SmY₃V₄O₁₆ (space group C222) was studied in r2SCAN, where its me*[100] equals 1.0 m_0, its c-axis electron effective mass equals 1.4 m_0 and its effective electron mass in the b direction equals 1.4 m_0.
Within r2SCAN+U, Sr₃CoTa₂O₉ (space group P3̄m1) is found to have an in-plane electron effective mass m*ab of 0.77 m_0 and a c-axis electron effective mass of 1.0 m_0.
Ba₃Sr₂As₃ (space group P6₃/mcm) was studied in r2SCAN+rVV10, where its in-plane electron effective mass m*ab equals 0.96 m_0 and its c-axis electron effective mass equals 0.14 m_0.
CdZnSi2As4 (space group I-4) was studied in r2SCAN, where its in-plane electron effective mass m*ab equals 0.11 m_0 and its c-axis electron effective mass equals 0.12 m_0.
Within r2SCAN, Li₃Ce₂NpS₆ (space group C2/m) is found to have an electron effective mass along a direction 11° from [101] of 0.65 m_0, an effective electron mass in the b direction of 0.72 m_0 and an electron effective mass along a direction 7° from [101̄] of 0.84 m_0.
NbI3 (space group C2/m) was studied in r2SCAN+rVV10, where its effective electron mass in the b direction equals 7.1 m_0, its c-axis electron effective mass equals 8.0 m_0 and its me*[100] equals 16 m_0.
Within r2SCAN, Rb₃AgBe₂F₈ (space group P3̄m1) is found to have an in-plane electron effective mass m*ab of 0.72 m_0 and a c-axis electron effective mass of 0.84 m_0.
K₂GaF₅ (space group C2/m) was studied in r2SCAN, where its effective electron mass in the b direction equals 0.54 m_0, its conduction-band effective mass at 20° from the a axis equals 0.62 m_0 and its electron m* at 20° relative to the a–b plane normal equals 0.65 m_0.
2H-PbI2 (space group P-3m1) was studied in r2SCAN+rVV10, where its in-plane electron effective mass m*ab equals 0.27 m_0 and its c-axis electron effective mass equals 1.6 m_0.
Within r2SCAN+rVV10, Na₃TbBi₂Se₆ (space group C2/m) is found to have an effective electron mass in the b direction of 0.34 m_0, a me*[100] of 0.35 m_0 and an electron effective mass perpendicular to the ab plane of 8.4 m_0.
Within r2SCAN, tetragonal LaOF (space group P4/nmm) is found to have an in-plane electron effective mass m*ab of 2.5 m_0 and a c-axis electron effective mass of 8.2 m_0.
RbK2ZnCl5 (space group I4/mcm) was studied in r2SCAN+rVV10, where its in-plane electron effective mass m*ab equals 0.50 m_0 and its c-axis electron effective mass equals 0.46 m_0.